DFT results

* rhombohedral InSiTe [R-3m, rhombohedral], conduction-band electrons: HSE06 + spin-orbit coupling Seebeck coefficient at 300 K (doping 1e+18 per cm³) -355 μV/K, Seebeck coefficient at 300 K (doping 1e+19 per cm³) -170 μV/K, Seebeck coefficient at 300 K (doping 1e+20 per cm³) -92 μV/K, Seebeck coefficient at 300 K (doping 1e+21 per cm³) -31 μV/K
* spinel magnesium orthogermanate, p-type carriers: HSE06 + spin-orbit coupling Seebeck coefficient at 300 K (doping 1e+18 per cm³) 739 μV/K, Seebeck coefficient at 300 K (doping 1e+19 per cm³) 541 μV/K, Seebeck coefficient at 300 K (doping 1e+20 per cm³) 345 μV/K, Seebeck coefficient at 300 K (doping 1e+21 per cm³) 164 μV/K
* rhombohedral NdZnPO [R-3m, rhombohedral], conduction-band electrons: HSE Seebeck coefficient at 300 K (doping 1e+18 per cm³) -577 μV/K, Seebeck coefficient at 300 K (doping 1e+19 per cm³) -382 μV/K, Seebeck coefficient at 300 K (doping 1e+20 per cm³) -207 μV/K, Seebeck coefficient at 300 K (doping 1e+21 per cm³) -64 μV/K
* orthorhombic Ga2Al2As2O9 [Pbam, orthorhombic], p-type carriers: HSE06 + spin-orbit coupling Seebeck coefficient at 300 K (doping 1e+18 per cm³) 747 μV/K, Seebeck coefficient at 300 K (doping 1e+19 per cm³) 549 μV/K, Seebeck coefficient at 300 K (doping 1e+20 per cm³) 354 μV/K, Seebeck coefficient at 300 K (doping 1e+21 per cm³) 179 μV/K
* cubic SrPdSi [P213, cubic], p-type carriers: r2SCAN + spin-orbit coupling (remark: The undoped crystal's own electrons and holes change the coefficient by 10 μV/K or more up to 10²¹ per cm³ at 300 K, up to 10²¹ at 600 K and up to 10²¹ at 900 K, and the second set's often at heavier doping and lower temperature too. Those values hang on the overlap, and on giving electrons and holes the same relaxation time. HSE06 gives these bands no gap) Seebeck coefficient at 300 K (doping 1e+18 per cm³) 9 μV/K, Seebeck coefficient at 300 K (doping 1e+19 per cm³) 9 μV/K, Seebeck coefficient at 300 K (doping 1e+20 per cm³) 9 μV/K, Seebeck coefficient at 300 K (doping 1e+21 per cm³) 10 μV/K
* BaZrF6 [Cmme], electrons: r2SCAN + spin-orbit coupling (remark: The electrons are so heavy that they may hop rather than move in bands, which the calculation assumes) Seebeck coefficient at 300 K (doping 1e+18 per cm³) -765 μV/K, Seebeck coefficient at 300 K (doping 1e+19 per cm³) -567 μV/K, Seebeck coefficient at 300 K (doping 1e+20 per cm³) -368 μV/K, Seebeck coefficient at 300 K (doping 1e+21 per cm³) -170 μV/K
* monoclinic Ag2HgGeTe3S [Cm, monoclinic], p-type carriers: r2SCAN + spin-orbit coupling (remark: The undoped crystal's own electrons and holes change the coefficient by 10 μV/K or more up to 10¹⁹ per cm³ at 600 K and up to 10²⁰ at 900 K, and the second set's often at heavier doping and lower temperature too. Those values, of which some even have their sign reversed, hang on the gap, and on giving electrons and holes the same relaxation time. r2SCAN usually makes a gap too narrow. HSE06 gives these bands a gap of 0.62 eV) Seebeck coefficient at 300 K (doping 1e+18 per cm³) 362 μV/K, Seebeck coefficient at 300 K (doping 1e+19 per cm³) 192 μV/K, Seebeck coefficient at 300 K (doping 1e+20 per cm³) 107 μV/K, Seebeck coefficient at 300 K (doping 1e+21 per cm³) 49 μV/K
* α-BeCl2 [Ibam], electrons: HSE06 + spin-orbit coupling Seebeck coefficient at 300 K (doping 1e+18 per cm³) -433 μV/K, Seebeck coefficient at 300 K (doping 1e+19 per cm³) -241 μV/K, Seebeck coefficient at 300 K (doping 1e+20 per cm³) -90 μV/K, Seebeck coefficient at 300 K (doping 1e+21 per cm³) -37 μV/K
* hambergite (Be2(BO3)(OH)), p-type carriers: HSE06 + spin-orbit coupling Seebeck coefficient at 300 K (doping 1e+18 per cm³) 638 μV/K, Seebeck coefficient at 300 K (doping 1e+19 per cm³) 440 μV/K, Seebeck coefficient at 300 K (doping 1e+20 per cm³) 246 μV/K, Seebeck coefficient at 300 K (doping 1e+21 per cm³) 73 μV/K
* monoclinic C8H16Au2N8Zn [C2/m, monoclinic], p-type carriers: r2SCAN + spin-orbit coupling Seebeck coefficient at 300 K (doping 1e+18 per cm³) 605 μV/K, Seebeck coefficient at 300 K (doping 1e+19 per cm³) 406 μV/K, Seebeck coefficient at 300 K (doping 1e+20 per cm³) 209 μV/K, Seebeck coefficient at 300 K (doping 1e+21 per cm³) 14 μV/K
* BaAl2O4 [Ama2], holes: r2SCAN + spin-orbit coupling Seebeck coefficient at 300 K (doping 1e+18 per cm³) 595 μV/K, Seebeck coefficient at 300 K (doping 1e+19 per cm³) 397 μV/K, Seebeck coefficient at 300 K (doping 1e+20 per cm³) 210 μV/K, Seebeck coefficient at 300 K (doping 1e+21 per cm³) 88 μV/K